Compound; Symmetry; Case; Functional; Remark; Result
CaBi2TcO6; P21/c; -; HSE06 hybrid DFT; -; calculated VBM–CBM gap 2.75 eV
rhombohedral ZnNiTe; #160; -; r2SCAN+rVV10; -; "L* 72; a* value 0.00; yellowness (b*) 16; CIELAB chroma C* 16"
orthorhombic Sb2Te3; #43; Mössbauer hyperfine parameters of 121Sb; r2SCAN+rVV10; -; "Sb Mössbauer isomer shift with respect to InSb -5.35 mm/s; quadrupole coupling eQV_zz at the Sb site 3.58 mm/s; electric field gradient V_zz at Sb -8.18 ×10²¹ V/m²"
rhombohedral Fe(H2PO4)3; #167; -; r2SCAN+U; -; "electric field gradient V_zz at Fe -1.26 ×10²¹ V/m²; η of the EFG at Fe 0.00; electric field gradient V_zz at H 3.89 ×10²¹ V/m²; η of the EFG at H 0.08; abs(C_Q) for H 0.269 MHz; position of the highest-frequency peak in the hydrogen NQR spectrum 0.207 MHz"
MgPtBi; F-43m; -; r2SCAN meta-GGA; -; volume per atom 22.5 Å³ per atom
orthorhombic KO2; #71; -; r2SCAN meta-GGA; the magnetic order is undecided; "largest local moment 0.32 μ_B; μ_0M_s 0.23 T; min(E_non-FM) − E_FM 3 meV per magnetic atom"
Mg2MnO4; Cmmm; -; r2SCAN+U; -; E_f -2.59 eV/atom
monoclinic InSb3Se6; #11; -; AMSET (on HSE06's bands); -; "electron drift mobility in the photodiode 122.7 cm²/(V s); photodiode hole mobility μ_h 39.2 cm²/(V s)"